DFT results

Q: What does r2SCAN meta-GGA give for Ca2AuGa5 (Cmcm)?
A: The states at the Fermi level per eV per atom of its element (Ca 3d) is 0.31, the states at the Fermi level per eV per atom of its element (Au 5d) is 0.052, the states at the Fermi level per eV per atom of its element (Ga 4s) is 0.048 and the states at the Fermi level per eV per atom of its element (Ga 4p) is 0.26.

Task: estimate the r2SCAN with HSE06 band edges result for WC/InP (110) (remark: this method failed a lab check: a barrier's change between two contacts on one III–V crystal; this method failed a lab check: a barrier's change between two nitrides or other such compounds on Si or Ge).
Answer: electron barrier 0.169 eV and hole barrier 1.17 eV

Q: What does r2SCAN shifted to the HSE06 gap give for EuSnF7 (P21)?
A: The refractive index at long wavelengths is 1.42, the electronic permittivity is 2.01, the refractive index at 589 nm is 1.42, the birefringence at long wavelengths is 0.018, the birefringence at 589 nm is 0.020 and the Abbe number is 99.

Task: estimate the SevenNet-0 (machine-learned potential) result for a neutral W monovacancy (site 3 of 6) in ZrTaW14 (Cmmm) (32-atom cell, from the pure elements).
Answer: defect formation energy 2.22 eV

Q: What does r2SCAN+U give for Ag7CoF12 (P-1)?
A: The electron density of states mass is 2.7 m_e, the effective density of conduction states at 300 K is 1.1e+20 per cm³, the distance to the next conduction band of its spin is 0.00 eV, the distance to the conduction bottom of the other spin is 0.51 eV, the hole mass is 4.0 m_e and the hole density of states mass is 6.1 m_e.

Task: estimate the SCAN+rVV10 result for Ti substituting for Ru in B20 RuGe (P213) (1 in 16) (remark: doubtful: it includes the strain energy of another functional's geometry).
Answer: substitution energy -0.69 eV

Task: estimate the r2SCAN meta-GGA result for CoPaUS4 (P-1).
Answer: energy above hull 88 meV/atom, cohesive energy 5.59 eV/atom, density 7.30 g/cm³ and formation energy with spin-orbit coupling -1.530 eV/atom

Q: What does r2SCAN+rVV10 give for Cs2PdBi2 (Cmcm)?
A: The energy above hull is 0.0 meV/atom, the cohesive energy is 2.73 eV/atom, the density is 6.58 g/cm³ and the formation energy with spin-orbit coupling is -0.503 eV/atom.

Task: estimate the r2SCAN meta-GGA result for Pd replacing Li in LiLa2FeO6 (R-3) (1 in 4) (remark: not the ground state).
Answer: calculated widest gap near the Fermi level 0.578 eV and calculated gap between filled and empty levels 0.578 eV

Task: estimate the DFT (PBEsol) result for olivine-type cadmium orthogermanate.
Answer: energy of formation -1.42 eV/atom

Task: estimate the DFT (PBEsol) result for molybdenum phosphide (Cmcm).
Answer: lowest optical phonon at the zone centre (negative if imaginary) 96.06 cm⁻¹

Task: estimate the r2SCAN+U result for MnHfO3 (Ibca).
Answer: shear modulus 68 GPa and Young's modulus 179 GPa

Task: estimate the r2SCAN meta-GGA result for ZnMnCr4S8 (F-43m) (at 300 K).
Answer: cubic forces at classical thermal displacements percent of harmonic 16, four phonon percent of heat carrying phonons scattering 4 and tunnelling percent of conductivity 2

Task: estimate the r2SCAN+rVV10 result for Tl3Bi (P63/mmc).
Answer: energy of formation -0.04 eV/atom

Q: What does r2SCAN meta-GGA give for amorphous Si36La32Sc22Ta10 oxide (remark: a learned potential made the glass)?
A: The formation energy is -3.382 eV/atom.

Task: estimate the r2SCAN+rVV10 result for the Cr3C2 (100)/rhombohedral InSe (0001) interface.
Answer: shortest distance across 2.31 Å and interface dipole -0.54 eV

Task: estimate the r2SCAN with HSE06 band edges result for Tb on Na's site in KNa2P3O9 (P-1) (site 2i at 0.23 0.93 0.83) (remark: further charges may be stable).
Answer: unpaired electrons outside 4f shells (charge +2) 0.00 and unpaired electrons outside 4f shells (charge +1) 1

Task: estimate the r2SCAN meta-GGA result for SrLaAlO4 (I4mm) (at 300 K).
Answer: lattice thermal conductivity (a) 10 W/(m K), lattice thermal conductivity (b) 10 W/(m K) and lattice thermal conductivity (c) 8.2 W/(m K)
When SrLaAlO4 (I4/mmm) is measured, the thermal conductivity is 6.1 W/(m K) (single crystal, Yb-doped laser crystal).

Task: estimate the r2SCAN meta-GGA result for yttrium niobate (P2/c) (at 300 K).
Answer: median free path (heat carriers) 21 nm, median speed (heat carriers) 3.3 km/s and median lifetime (heat carriers) 5.4 ps

Q: What does HSE06 hybrid DFT give for the Sn 3d5/2 level in beta-tin monosulfide (Cmcm)?
A: The binding energy from the valence band top is 483.13 eV.

Task: estimate the PET-OMAD-S (machine-learned potential) result for VZr2CN2 (Imm2).
Answer: energy of formation -1.35 eV/atom

Task: estimate the r2SCAN meta-GGA result for Ca2PdPt4Sb3 (P-4m2).
Answer: mean Bader charge (Ca) 1.48 e, mean Bader charge (Pd) -0.26 e, mean Bader charge (Pt) -0.97 e and mean Bader charge (Sb) 0.40 e

Q: What does HSE06+SOC give for holes in HgAs2 (P-3m1)?
A: The Seebeck coefficient at 300 K (doping 1e+18 per cm³) is 439 μV/K, the Seebeck coefficient at 300 K (doping 1e+19 per cm³) is 257 μV/K, the Seebeck coefficient at 300 K (doping 1e+20 per cm³) is 94 μV/K and the Seebeck coefficient at 300 K (doping 1e+21 per cm³) is 18 μV/K.

Q: What does DFT-LDA give for Fe2CoIr6 (P-31m) (+4.5% biaxial strain in the (0001) plane)?
A: The volume is 13.8 Å³/atom.